Simulation summary

[GGA-PBEsol] CdPb4SSe4 [I-4m2], on the lattice of CdHg4SSe4: wavenumber of the lowest-lying optical phonon at the Brillouin zone centre (negative if imaginary) = -87.07 cm^-1
[r²SCAN] Y2Rh3AuGe4 [P-4m2]: ρλ along the worst axis = 43.4 ×10⁻¹⁶ Ω m², spin polarisation of the current = 7 %
[r²SCAN] Yb2Cu2In [P4/mbm]: second-order elastic constant C11 = 83.5 GPa, second-order elastic constant C12 = 51.6 GPa, second-order elastic constant C13 = 52.7 GPa, second-order elastic constant C33 = 70.0 GPa, second-order elastic constant C44 = 42.0 GPa, second-order elastic constant C66 = 36.6 GPa
[RPA@r2SCAN] LiNbRhTl [F-43m]: heat of formation = -0.2 eV atom⁻¹
[r2SCAN shifted to the HSE06 gap] Ba2BiRuO6 [P63/mmc]: theoretical onset energy in excess of the band gap E_g = 0.24 eV, optical absorption edge at 10 μm⁻¹ (direct transitions only) = 2.40 eV, α_direct at λ = 589 nm = 4.3 per μm, ideal solar cell efficiency η (thickness L = 0.5 μm, direct absorption) = 20.4 %
[r²SCAN] Rh2Ir7Pt [P-1]: unscreened Drude ħω_p = 7.94 eV, minimum Drude plasma frequency over polarization directions = 7.40 eV, LSPR quality factor −ε′/ε″ (λ = 633 nm) = 0.74, solar absorptivity of the opaque material = 19 %, visible light transmittance of a 10 nm film = 9 %, hyperbolic window width = 0.00 eV
[r²SCAN] ScNi4Cd [F-43m]: maximum phonon energy = 42 meV
[r²SCAN] Ti6Co5Cu [Immm]: average QTAIM atomic volume of Ti = 10.1 Å³, average QTAIM atomic volume of Co = 17.1 Å³, average QTAIM atomic volume of Cu = 16.3 Å³